When In5P3As2 [C2] is calculated with DFT (r2SCAN), the cell volume (20 atoms) is 536.1 Å³ and the volume per atom is 26.81 Å³. When VTaO4 [I-4m2] is calculated with DFT (PBE), the cell volume (Z = 2) is 149.7 Å³. We ran MACE-MPA-0 (machine-learned potential) on Ba2Pt6AlP [R-3m] and found that its cell volume (hexagonal axes) is 646.9 Å³ and its number of formula units Z is 3. When Ag5PS4 [Cmc21] is calculated with MACE-MPA-0 (machine-learned potential), the cell volume is 906.0 Å³ and the number of atoms in the cell is 40. We ran MACE-MPA-0 (machine-learned potential) on CaF2-type cobalt disilicide and found that its cell volume is 155.6 Å³ and its number of formula units Z is 4. We ran r2SCAN+U on CsCeYbF6 [F-43m] and found that its cell volume is 782.3 Å³ and its number of atoms in the cell is 36. We ran r2SCAN+rVV10 on K2PdSe2 [Immm] and found that its cell volume is 264.5 Å³ and its number of formula units Z is 2. We ran hybrid DFT (HSE06) on MgHgZnCdS4 [Pm] and found that its cell volume is 374.8 Å³ and its number of formula units Z is 2. We ran SevenNet-l3i5 (machine-learned potential) on Mg2ZnCdTe4 [Pm] and found that its cell volume (8 atoms) is 270.3 Å³ and its volume per atom is 33.78 Å³. When SrPb4Be16Ti4O29 [Cm] is calculated with DFT (r2SCAN), the cell volume (108 atoms) is 1011 Å³. When CuAu-ordered InGaSb2 [P-4m2] is calculated with r2SCAN+rVV10, the cell volume is 125.9 Å³ and the number of atoms in the cell is 4. We ran r2SCAN+rVV10 on W2TiSe6 [P-6m2] and found that its cell volume is 196.3 Å³ and its number of formula units Z is 1.